Calculated properties

r2SCAN with HSE06 band edges gives the H vacancy in Sr(OH)2 [Pnma, orthorhombic] (growth environment most conducive to this defect, lattice site 4c (0.41, 0.25, 0.19)) a ΔH_f (E_F = E_VBM + E_g/2) of 0.72 eV.
r2SCAN with HSE06 band edges gives a S-on-Se antisite defect in ordered Al2CSe0.5S0.5 [I-4, tetragonal] (under the most favorable growth conditions for the defect) a ΔH_f (E_F = E_VBM + E_g/2) of 0.01 eV.